DFT results

When Pd in Cu at 450 K is calculated with DFT (r2SCAN), the free energy of grain boundary segregation is -0.199 eV, the segregation energy at the most favorable site is -0.374 eV and the volume change per dissolved impurity atom is 4.03 Å^3. When the Cu host with Se solute at T = 650 K is calculated with DFT (r2SCAN), the free energy of grain boundary segregation is -0.807 eV, the segregation energy at the most favorable site is -1.11 eV and the volume change per dissolved impurity atom is 7.65 Å^3. We ran DFT (r2SCAN) on the Ni host with K solute at T = 750 K and found that its free energy of grain boundary segregation is -1.943 eV, its segregation energy at the most favorable site is -2.015 eV and its volume change per dissolved impurity atom is 13.134 Å^3.